* Ag₂WS₄ (silver tetrathiotungstate) (No. 121), uniaxial strain ε = +3% along [100]: r²SCAN+rVV10 lattice constant c 9.412 angstrom, density 5.181 g/cm3, average distance from each atom to its closest neighbor 2.322 angstrom, shortest S–neighbor distance in the first coordination shell 2.236 angstrom, longest S–neighbour distance in the first coordination sphere 2.554 angstrom, mean ε_trans -1.035 %
* V₃BrCl₇ (No. 8): r²SCAN+U+rVV10 shifted to the HSE06 gap computed onset energy in excess of the band gap Eg 0.03 eV, photon energy hν at the 10 per micron onset of direct absorption 1.11 eV, α_dir(589 nm) 0.021 per μm, ideal solar cell efficiency for a 0.5 μm thick absorber with direct absorption only 20.6 %
* Ta₃Ga (No. 63): DFT-r2SCAN heat of formation -0.18 eV atom⁻¹
* La₄Zn₃Al (No. 166): DFT-r2SCAN rigidity modulus 25.6 GPa, E 65.3 GPa, Poisson coefficient 0.27, density 6.03 g/cm3, bulk modulus of elasticity 48.2 GPa, AU 1.1
* NaMo(SO₄)₂ (No. 147): r²SCAN+U valence band effective density of states Nv at 300 K 2.3e+21 per cm³, energy separation to the next valence band of the same spin 0.32 eV, ΔE to VB top of opposite spin 1.27 eV
* Tutton salt Rb₂Cu(SO₄)₂·6H₂O: DFT-HSE06 computed energy band gap 4.55 eV
* RuCo₂CuAl₄ (No. 139), (100) surface, d_slab = 7.9 Å: DFT-r2SCAN WF 4.91 eV
* BClBrI (P21/m), at 3 GPa: rVV10 lowest ω_opt(Γ) (< 0 if imaginary) 39.26 cm⁻¹
* KLiNb2Se6 (R3): DFT-r2SCAN CBM effective mass 1.10 m_e
* Ca₃LaAu₂ (No. 26): DFT-r2SCAN bulk modulus K 34 GPa
* Sc₆Ni₂Pd (No. 71): DFT-r2SCAN heat of formation -0.43 eV atom⁻¹
* Cr2CoB2 (P4/mbm), (101) surface, 7.8 Å film: HISS (remark: doubtful) computed energy band gap 0.26 eV
* KSr2NpO5 (Immm): r²SCAN shifted to the HSE06 gap photon energy hν at the 1 per micron onset of direct absorption 3.92 eV, computed onset energy in excess of the band gap Eg 0.67 eV, photon energy hν at the 10 per micron onset of direct absorption 5.13 eV, α_dir(589 nm) 0.00 per μm, ideal solar cell efficiency for a 0.5 μm thick absorber with direct absorption only 0.5 %
* HfO2 (Pca21), Sr on Hf's site next to Zr on Hf's site: PBE0 (remark: the host may rearrange around Sr_Hf–Zr_Hf(+2); the host may rearrange around Sr_Hf–Zr_Hf(+1)) charge-state transition level (+/2+) referenced to the VBM 0.94 eV
* CaLa₂S₂F₄ (No. 139), evaluated at temperature T = 300 K: DFT-r2SCAN median phonon mean free path for heat conduction 18 nm, median vg (heat carriers) 2.9 km/s, median τph (heat carriers) 6.0 ps
* cubic perovskite strontium chromite (No. 221): r²SCAN, for the best-conducting or the mean polarisation ħω_p of the lowest plasmon (most conductive polarisation or polarisation average) 1.21 eV
* WO₃ (tungstic oxide) (No. 185): DFT-r2SCAN bulk modulus K 124 GPa [measured: WO3 (P21/c): bulk modulus = 27 GPa]
* RbK4Ag3F12 (Im-3): DFT-r2SCAN magnetic moment 0.10 μB per atom
* Yb2Mn2O7 (Fd-3m): r²SCAN+U opposite-spin valence band edge below the VBM 0.33 eV, conduction band edge splitting ΔEc between spin channels 0.55 eV
* SrCa5Te6 (C2/m): DFT-r2SCAN (remark: doubtful) CBM effective mass 0.36 m_e
* ZrS (zirconium monosulfide) (No. 194): DFT-HSE06 heat of formation -1.73 eV atom⁻¹
* La₂Ga₃Si (No. 187): DFT-r2SCAN EFG tensor eigenvalue Vzz for La 3.95 ×10²¹ V/m², asymmetry parameter of the electric field gradient at La 0.00, modulus of the lanthanum nuclear quadrupole coupling e²Qq/h 19.7 MHz, highest NQR transition frequency for La 4.22 MHz, EFG tensor eigenvalue Vzz for Si -2.79 ×10²¹ V/m², asymmetry parameter of the electric field gradient at Si 0.00
* Li₂CeSmSe₄ (No. 10): DFT-r2SCAN CBM effective mass 0.59 m_e
* KSm(SO₄)₂·H₂O (No. 14): DFT-r2SCAN EFG tensor eigenvalue Vzz for K -1.72 ×10²¹ V/m², asymmetry parameter of the electric field gradient at K 0.53, modulus of the potassium nuclear quadrupole coupling e²Qq/h 2.51 MHz, highest NQR transition frequency for K 1.31 MHz